DFT results

Within r2SCAN+rVV10, Na3YSc2Te6 in C2/m is found to have a mean Bader charge (Na) of 0.85 e, a mean Bader charge (Y) of 1.87 e, a mean Bader charge (Sc) of 1.72 e and a mean Bader charge (Te) of -1.31 e.
RbTlBeF4 in P21/m was studied in r2SCAN meta-GGA, where its mean Bader charge (Rb) equals 0.91 e, its mean Bader charge (Tl) equals 0.88 e, its mean Bader charge (Be) equals 1.78 e and its mean Bader charge (F) equals -0.89 e.
Ti5Mn7 in P-3m1 was studied in r2SCAN meta-GGA, where its mean Bader charge (Ti) equals 1.06 e and its mean Bader charge (Mn) equals -0.76 e.
Within r2SCAN meta-GGA, Ba2RhCuGa6 in R-3m is found to have a mean Bader charge (Ba) of 1.21 e, a mean Bader charge (Rh) of -0.99 e, a mean Bader charge (Cu) of -0.46 e and a mean Bader charge (Ga) of -0.16 e.
La5Si2Bi2 in Cmce was studied in r2SCAN+rVV10, where its mean Bader charge (La) equals 1.29 e, its mean Bader charge (Si) equals -1.64 e and its mean Bader charge (Bi) equals -1.58 e.
Within r2SCAN meta-GGA, Ca4Cu in Pm-3m is found to have a mean Bader charge (Ca) of 0.81 e and a mean Bader charge (Cu) of -3.25 e.
Cu6Au2Ga in C2/m was studied in r2SCAN meta-GGA, where its mean Bader charge (Cu) equals 0.06 e, its mean Bader charge (Au) equals -0.46 e and its mean Bader charge (Ga) equals 0.55 e.
Within r2SCAN+rVV10, ordered TlBr0.4Cl0.6 in C2/m is found to have a mean Bader charge (Tl) of 0.70 e, a mean Bader charge (Br) of -0.68 e and a mean Bader charge (Cl) of -0.71 e.
Within r2SCAN meta-GGA, CaLaPt2In4 in Amm2 is found to have a mean Bader charge (Ca) of 1.40 e, a mean Bader charge (La) of 1.49 e, a mean Bader charge (Pt) of -1.58 e and a mean Bader charge (In) of 0.07 e.
ordered Ba0.75Sr0.25S in Cmmm was studied in r2SCAN+rVV10, where its mean Bader charge (Ba) equals 1.46 e, its mean Bader charge (Sr) equals 1.54 e and its mean Bader charge (S) equals -1.48 e.
MgZn2O3 in Cc was studied in r2SCAN meta-GGA, where its mean Bader charge (Mg) equals 1.73 e, its mean Bader charge (Zn) equals 1.26 e and its mean Bader charge (O) equals -1.42 e.
Within r2SCAN meta-GGA, BiZnF6 in P-31c is found to have a mean Bader charge (Bi) of 2.57 e, a mean Bader charge (Zn) of 1.59 e and a mean Bader charge (F) of -0.69 e.
Within r2SCAN meta-GGA, Sr2ZnGa in Fm-3m is found to have a mean Bader charge (Sr) of 1.26 e, a mean Bader charge (Zn) of -1.01 e and a mean Bader charge (Ga) of -1.51 e.
RbNaMg2P2 in P4mm was studied in r2SCAN+rVV10, where its mean Bader charge (Rb) equals 0.72 e, its mean Bader charge (Na) equals 0.84 e, its mean Bader charge (Mg) equals 1.60 e and its mean Bader charge (P) equals -2.37 e.
Within r2SCAN+rVV10, CsRb2SbI6 in R3 is found to have a mean Bader charge (Cs) of 0.81 e, a mean Bader charge (Rb) of 0.84 e, a mean Bader charge (Sb) of 1.11 e and a mean Bader charge (I) of -0.60 e.
Ba2IrPdZn6 in Fm-3m was studied in r2SCAN meta-GGA, where its mean Bader charge (Ba) equals 1.29 e, its mean Bader charge (Ir) equals -1.42 e, its mean Bader charge (Pd) equals -1.09 e and its mean Bader charge (Zn) equals -0.01 e.
Within r2SCAN+rVV10, AuSnSb2 in Cmmm is found to have a mean Bader charge (Au) of -0.65 e, a mean Bader charge (Sn) of 0.42 e and a mean Bader charge (Sb) of 0.11 e.
Within r2SCAN meta-GGA, LaMoPO in P4/nmm is found to have a mean Bader charge (La) of 2.00 e, a mean Bader charge (Mo) of 0.58 e, a mean Bader charge (P) of -1.24 e and a mean Bader charge (O) of -1.33 e.
Ca2AlRuO6 in P4/mmm was studied in r2SCAN meta-GGA, where its mean Bader charge (Ca) equals 1.64 e, its mean Bader charge (Al) equals 2.61 e, its mean Bader charge (Ru) equals 2.15 e and its mean Bader charge (O) equals -1.34 e.
Within r2SCAN meta-GGA, KAcCu2H6 in C2/c is found to have a mean Bader charge (K) of 0.80 e, a mean Bader charge (Ac) of 2.02 e, a mean Bader charge (Cu) of 0.08 e and a mean Bader charge (H) of -0.50 e.
CsAgHg2Cl6 in C2/c was studied in r2SCAN+rVV10, where its mean Bader charge (Cs) equals 0.88 e, its mean Bader charge (Ag) equals 0.57 e, its mean Bader charge (Hg) equals 0.90 e and its mean Bader charge (Cl) equals -0.54 e.
Within r2SCAN meta-GGA, BaErAgS3 in C2/m is found to have a mean Bader charge (Ag) of 0.38 e, a mean Bader charge (Ba) of 1.47 e, a mean Bader charge (Er) of 1.99 e and a mean Bader charge (S) of -1.28 e.
Within r2SCAN+rVV10, CsSrNbSe4 in P21/m is found to have a mean Bader charge (Cs) of 0.82 e, a mean Bader charge (Sr) of 1.54 e, a mean Bader charge (Nb) of 1.68 e and a mean Bader charge (Se) of -1.01 e.
Within r2SCAN+rVV10, BaBeBr4 in Pnna is found to have a mean Bader charge (Ba) of 1.58 e, a mean Bader charge (Be) of 1.69 e and a mean Bader charge (Br) of -0.82 e.
Within r2SCAN meta-GGA, Bi2ZrF11 in Ibam is found to have a mean Bader charge (Bi) of 2.49 e, a mean Bader charge (Zr) of 2.93 e and a mean Bader charge (F) of -0.72 e.
SrNi6Ga12 in R-3m was studied in r2SCAN meta-GGA, where its mean Bader charge (Sr) equals 1.39 e, its mean Bader charge (Ni) equals -0.51 e and its mean Bader charge (Ga) equals 0.14 e.
Within r2SCAN+rVV10, Y3Te2S2 in C2/m is found to have a mean Bader charge (Y) of 1.85 e, a mean Bader charge (Te) of -1.25 e and a mean Bader charge (S) of -1.52 e.
MnPd4Ag in C2/m was studied in r2SCAN meta-GGA, where its mean Bader charge (Mn) equals 0.96 e, its mean Bader charge (Pd) equals -0.24 e and its mean Bader charge (Ag) equals 0.00 e.
Within r2SCAN meta-GGA, Zr2TaFe in P4mm is found to have a mean Bader charge (Zr) of 0.56 e, a mean Bader charge (Ta) of -0.05 e and a mean Bader charge (Fe) of -1.06 e.
CsCl-type HfRu was studied in r2SCAN meta-GGA, where its mean Bader charge (Hf) equals 1.58 e and its mean Bader charge (Ru) equals -1.58 e.
Ca3Ir2Ga3 in Pnma was studied in r2SCAN meta-GGA, where its mean Bader charge (Ca) equals 1.37 e, its mean Bader charge (Ir) equals -1.78 e and its mean Bader charge (Ga) equals -0.19 e.
Ba6IrCu2 in Pnnm was studied in r2SCAN meta-GGA, where its mean Bader charge (Ba) equals 0.83 e, its mean Bader charge (Ir) equals -2.09 e and its mean Bader charge (Cu) equals -1.43 e.